Computed values

NbNiSi2 (P4/nmm) / PET-OMat-S (machine-learned potential) / volume of the conventional unit cell (Z = 2) 111.6 Å³
Mn3B2 (P4/mbm, No. 127) / r2SCAN / volume of the conventional unit cell (Z = 2) 88.50 Å³
CdZnSeTe (R3m, No. 160) / PBEsol / volume of the conventional unit cell (hexagonal axes) 337.1 Å³ / number of formula units Z 3 / volume per atom 28.09 Å³
Bi2SnO5 (Cmc2_1, No. 36) / PBEsol / volume of the conventional unit cell 496.0 Å³ / number of atoms in the cell 32
Sr2CoO3F (Cmmm, No. 65) / r2SCAN / volume of the conventional unit cell 376.0 Å³ / number of atoms in the cell 28 / volume per atom 13.43 Å³
MgBr2 (R-3m, No. 166) / optPBE-vdW / volume of the conventional unit cell (hexagonal axes, Z = 3) 248.7 Å³
NaCoNp2S4 (Cmcm, No. 63) / r2SCAN / volume of the conventional unit cell (Z = 4) 739.5 Å³
InGaSeTe (P-3m1, No. 164) / optB88-vdW / volume of the conventional unit cell 252.3 Å³ / number of formula units Z 2
CuGaSi2P4 (I-42m, No. 121) / HSE06+D3 / volume of the conventional unit cell 285.1 Å³ / number of formula units Z 2 / volume per atom 17.82 Å³
SnCdTe2 (R-3m) / PBEsol / volume of the conventional unit cell (hexagonal axes, 12 atoms) 344.2 Å³ / volume per atom 28.68 Å³
V2S5 (Pmmn, No. 59) / vdW-DF-C09 / volume of the conventional unit cell (14 atoms) 324.1 Å³ / volume per atom 23.15 Å³
Sr3Bi4O9 (P3, No. 143) / r2SCAN+rVV10 / volume of the conventional unit cell (Z = 1) 276.5 Å³ / volume per atom 17.28 Å³